| Compound | Symmetry | Functional | Computed band gap [eV] |
|---|---|---|---|
| Ba4AuSe3 | Pmmm | HSE | 0.0 |